With DFT (r2SCAN), we obtain for orthorhombic Ca₂AuGa₃ (Fmmm) an absorption cross section per unit volume of a small sphere in water from 400 to 700 nm of 28 μm²/μm³ and an absorption cross section per unit volume of a small sphere in water from 700 to 1350 nm of 4.5 μm²/μm³.
With evGW@r2SCAN, we obtain for rhombohedral CaSc₂TiO₆ (R3) a calculated lowest direct band-gap energy E_dir of 6.896 eV.
With HSEsol, we obtain for hexagonal NiSn (P6₃/mmc) a lowest Γ-point phonon frequency excluding acoustic modes (imaginary reported as negative) of 141.6 1/cm.
With hybrid DFT (HSE06), we obtain for rhombohedral Ta₄W (R3̄m) (-3% strain applied along the [112̄0] axis) (remark: without LO-TO splitting) a maximum zone-center phonon frequency (no LO-TO splitting) of 180 1/cm.